Simulation summary

Ac6OsO12 (R-3) | r²SCAN shifted to the HSE06 gap | calculated E_onset − E_g 0.08 eV | direct optical absorption onset E_onset at 10 μm⁻¹ 1.61 eV | optical absorption coefficient for vertical transitions at a wavelength of 589 nm 0.00 per μm | photovoltaic efficiency limit of a 0.5 μm film from direct optical transitions 12.2 %
Fe2Ni2Li3O8 (P-1, triclinic) | r²SCAN+U shifted to the HSE06 gap | calculated E_onset − E_g 0.73 eV | direct optical absorption onset E_onset at 10 μm⁻¹ 2.28 eV | optical absorption coefficient for vertical transitions at a wavelength of 589 nm 4.4 per μm | photovoltaic efficiency limit of a 0.5 μm film from direct optical transitions 14.3 %
Bi2V3P6O24 (P1, triclinic) | r²SCAN+U shifted to the HSE06 gap | calculated E_onset − E_g 0.02 eV | optical absorption coefficient for vertical transitions at a wavelength of 589 nm 0.00 per μm | photovoltaic efficiency limit of a 0.5 μm film from direct optical transitions 12.8 %
Bi2GdO4At (P4/mmm, tetragonal) | r²SCAN shifted to the HSE06 gap | calculated E_onset − E_g 0.63 eV | direct optical absorption onset E_onset at 10 μm⁻¹ 3.17 eV | optical absorption coefficient for vertical transitions at a wavelength of 589 nm 4.1 per μm | photovoltaic efficiency limit of a 0.5 μm film from direct optical transitions 15.1 %
RbK3Na2As2 (P3m1) | r²SCAN+rVV10 shifted to the HSE06 gap | calculated E_onset − E_g 0.22 eV | direct optical absorption onset E_onset at 10 μm⁻¹ 2.06 eV | optical absorption coefficient for vertical transitions at a wavelength of 589 nm 11 per μm | photovoltaic efficiency limit of a 0.5 μm film from direct optical transitions 21.4 %
V3O5F (Amm2, orthorhombic) | r²SCAN+U shifted to the HSE06 gap | calculated E_onset − E_g 0.09 eV | direct optical absorption onset E_onset at 10 μm⁻¹ 1.97 eV | optical absorption coefficient for vertical transitions at a wavelength of 589 nm 12 per μm | photovoltaic efficiency limit of a 0.5 μm film from direct optical transitions 25.5 %
SnMnTl2I6 (R3, rhombohedral) | r²SCAN+U+rVV10 shifted to the HSE06 gap | calculated E_onset − E_g 0.21 eV | direct optical absorption onset E_onset at 10 μm⁻¹ 2.92 eV | optical absorption coefficient for vertical transitions at a wavelength of 589 nm 0.00 per μm | photovoltaic efficiency limit of a 0.5 μm film from direct optical transitions 7.5 %
GaPdAgF6 (P42nm, tetragonal) | r²SCAN shifted to the HSE06 gap | calculated E_onset − E_g 0.02 eV | direct optical absorption onset E_onset at 10 μm⁻¹ 2.67 eV | optical absorption coefficient for vertical transitions at a wavelength of 589 nm 0.00 per μm | photovoltaic efficiency limit of a 0.5 μm film from direct optical transitions 8.0 %
BaHfOS2 (P4/mmm) | r²SCAN shifted to the HSE06 gap | calculated E_onset − E_g 0.19 eV | direct optical absorption onset E_onset at 10 μm⁻¹ 3.20 eV | optical absorption coefficient for vertical transitions at a wavelength of 589 nm 0.00 per μm | photovoltaic efficiency limit of a 0.5 μm film from direct optical transitions 15.7 %
V2TiAg2S6 (C2/m, monoclinic) | r²SCAN shifted to the HSE06 gap | calculated E_onset − E_g 0.09 eV | direct optical absorption onset E_onset at 10 μm⁻¹ 0.86 eV | optical absorption coefficient for vertical transitions at a wavelength of 589 nm 21 per μm | photovoltaic efficiency limit of a 0.5 μm film from direct optical transitions 18.3 %
Cu2LuGdO2S2 (P4mm, tetragonal) | r²SCAN shifted to the HSE06 gap | calculated E_onset − E_g 0.05 eV | direct optical absorption onset E_onset at 10 μm⁻¹ 3.41 eV | optical absorption coefficient for vertical transitions at a wavelength of 589 nm 0.00 per μm | photovoltaic efficiency limit of a 0.5 μm film from direct optical transitions 9.7 %
Sn2MgBa3 (Ibam, orthorhombic) | r²SCAN shifted to the HSE06 gap | calculated E_onset − E_g 0.24 eV | direct optical absorption onset E_onset at 10 μm⁻¹ 1.18 eV | optical absorption coefficient for vertical transitions at a wavelength of 589 nm 63 per μm | photovoltaic efficiency limit of a 0.5 μm film from direct optical transitions 15.6 %
K5PPo (P4/mmm, tetragonal) | r²SCAN shifted to the HSE06 gap+SOC | calculated E_onset − E_g 0.19 eV | direct optical absorption onset E_onset at 10 μm⁻¹ 2.20 eV | optical absorption coefficient for vertical transitions at a wavelength of 589 nm 8.8 per μm | photovoltaic efficiency limit of a 0.5 μm film from direct optical transitions 21.8 %
Bi2TlRbCs2 (Ibam, orthorhombic) | r²SCAN+rVV10 shifted to the HSE06 gap | calculated E_onset − E_g 0.16 eV | direct optical absorption onset E_onset at 10 μm⁻¹ 1.18 eV | optical absorption coefficient for vertical transitions at a wavelength of 589 nm 20 per μm | photovoltaic efficiency limit of a 0.5 μm film from direct optical transitions 16.7 %
CeNa2Rb2Se4 (C2/m, monoclinic) | r²SCAN+rVV10 shifted to the HSE06 gap | calculated E_onset − E_g 0.31 eV | direct optical absorption onset E_onset at 10 μm⁻¹ 2.25 eV | optical absorption coefficient for vertical transitions at a wavelength of 589 nm 5.0 per μm | photovoltaic efficiency limit of a 0.5 μm film from direct optical transitions 18.2 %
MnK2GeTe4 (I-42m, tetragonal) | r²SCAN+rVV10 shifted to the HSE06 gap | calculated E_onset − E_g 0.49 eV | direct optical absorption onset E_onset at 10 μm⁻¹ 2.17 eV | optical absorption coefficient for vertical transitions at a wavelength of 589 nm 6.5 per μm | photovoltaic efficiency limit of a 0.5 μm film from direct optical transitions 20.2 %
CoGaSe3 (Pnma) | r²SCAN shifted to the HSE06 gap | calculated E_onset − E_g 0.09 eV | direct optical absorption onset E_onset at 10 μm⁻¹ 1.98 eV | optical absorption coefficient for vertical transitions at a wavelength of 589 nm 17 per μm | photovoltaic efficiency limit of a 0.5 μm film from direct optical transitions 27.0 %
PbRb2Te3O12 (R-3m, rhombohedral) | r²SCAN shifted to the HSE06 gap | calculated E_onset − E_g 0.83 eV | direct optical absorption onset E_onset at 10 μm⁻¹ 3.86 eV | optical absorption coefficient for vertical transitions at a wavelength of 589 nm 0.00 per μm | photovoltaic efficiency limit of a 0.5 μm film from direct optical transitions 3.0 %
Na6Po2O (P-3m1, trigonal) | r²SCAN shifted to the HSE06 gap+SOC | calculated E_onset − E_g 0.13 eV | direct optical absorption onset E_onset at 10 μm⁻¹ 2.52 eV | optical absorption coefficient for vertical transitions at a wavelength of 589 nm 7.1 per μm | photovoltaic efficiency limit of a 0.5 μm film from direct optical transitions 27.9 %
ScBi2Tl3Te6 (C2/m, monoclinic) | r²SCAN shifted to the HSE06 gap+SOC | calculated E_onset − E_g 0.39 eV | direct optical absorption onset E_onset at 10 μm⁻¹ 1.28 eV | optical absorption coefficient for vertical transitions at a wavelength of 589 nm 62 per μm | photovoltaic efficiency limit of a 0.5 μm film from direct optical transitions 3.2 %
PaCrPdO6 (P-31c, trigonal) | r²SCAN shifted to the HSE06 gap | calculated E_onset − E_g 0.17 eV | direct optical absorption onset E_onset at 10 μm⁻¹ 2.64 eV | optical absorption coefficient for vertical transitions at a wavelength of 589 nm 0.00 per μm | photovoltaic efficiency limit of a 0.5 μm film from direct optical transitions 13.2 %
AuMgNaTe2 (P2/c, monoclinic) | r²SCAN+rVV10 shifted to the HSE06 gap | calculated E_onset − E_g 0.68 eV | direct optical absorption onset E_onset at 10 μm⁻¹ 3.01 eV | optical absorption coefficient for vertical transitions at a wavelength of 589 nm 0.44 per μm | photovoltaic efficiency limit of a 0.5 μm film from direct optical transitions 12.7 %
AlHg2AgS4 (I-42m, tetragonal) | r²SCAN shifted to the HSE06 gap | calculated E_onset − E_g 0.10 eV | direct optical absorption onset E_onset at 10 μm⁻¹ 2.93 eV | optical absorption coefficient for vertical transitions at a wavelength of 589 nm 5.3 per μm | photovoltaic efficiency limit of a 0.5 μm film from direct optical transitions 28.1 %
Co3Li5O8 (C2/m, monoclinic) | r²SCAN+U shifted to the HSE06 gap | calculated E_onset − E_g 0.05 eV | direct optical absorption onset E_onset at 10 μm⁻¹ 2.51 eV | optical absorption coefficient for vertical transitions at a wavelength of 589 nm 0.00 per μm | photovoltaic efficiency limit of a 0.5 μm film from direct optical transitions 15.6 %
RhI3 (R-3, rhombohedral) | r²SCAN shifted to the HSE06 gap+SOC | calculated E_onset − E_g 0.14 eV | direct optical absorption onset E_onset at 10 μm⁻¹ 2.11 eV | optical absorption coefficient for vertical transitions at a wavelength of 589 nm 9.6 per μm | photovoltaic efficiency limit of a 0.5 μm film from direct optical transitions 21.4 %
KSeO2Cl (P21/m) | r²SCAN shifted to the HSE06 gap | calculated E_onset − E_g 0.04 eV | direct optical absorption onset E_onset at 10 μm⁻¹ 3.05 eV | optical absorption coefficient for vertical transitions at a wavelength of 589 nm 0.00 per μm | photovoltaic efficiency limit of a 0.5 μm film from direct optical transitions 4.5 %
MoInSr2O6 (I4/mmm, tetragonal) | r²SCAN+U shifted to the HSE06 gap | calculated E_onset − E_g 1.65 eV | direct optical absorption onset E_onset at 10 μm⁻¹ 3.36 eV | optical absorption coefficient for vertical transitions at a wavelength of 589 nm 0.62 per μm | photovoltaic efficiency limit of a 0.5 μm film from direct optical transitions 4.8 %
GaAgTeSe (Cc, monoclinic) | r²SCAN+rVV10 shifted to the HSE06 gap | calculated E_onset − E_g 0.18 eV | direct optical absorption onset E_onset at 10 μm⁻¹ 2.44 eV | optical absorption coefficient for vertical transitions at a wavelength of 589 nm 5.6 per μm | photovoltaic efficiency limit of a 0.5 μm film from direct optical transitions 28.5 %
Cu4ZrTe4 (I-42m) | r²SCAN+rVV10 shifted to the HSE06 gap | calculated E_onset − E_g 0.28 eV | direct optical absorption onset E_onset at 10 μm⁻¹ 2.45 eV | optical absorption coefficient for vertical transitions at a wavelength of 589 nm 0.00 per μm | photovoltaic efficiency limit of a 0.5 μm film from direct optical transitions 15.4 %
Sr2Ba2As2O (I4/mmm, tetragonal) | r²SCAN+rVV10 shifted to the HSE06 gap | calculated E_onset − E_g 0.02 eV | direct optical absorption onset E_onset at 10 μm⁻¹ 2.72 eV | optical absorption coefficient for vertical transitions at a wavelength of 589 nm 5.3 per μm | photovoltaic efficiency limit of a 0.5 μm film from direct optical transitions 31.7 %
Ti5O9 (P-1, triclinic) | r²SCAN+U shifted to the HSE06 gap | calculated E_onset − E_g 0.02 eV | direct optical absorption onset E_onset at 10 μm⁻¹ 1.47 eV | photovoltaic efficiency limit of a 0.5 μm film from direct optical transitions 32.6 %
Ag5BiSe4 (C2/m) | r²SCAN shifted to the HSE06 gap+SOC | calculated E_onset − E_g 0.67 eV | direct optical absorption onset E_onset at 10 μm⁻¹ 1.29 eV | optical absorption coefficient for vertical transitions at a wavelength of 589 nm 43 per μm | photovoltaic efficiency limit of a 0.5 μm film from direct optical transitions 4.5 %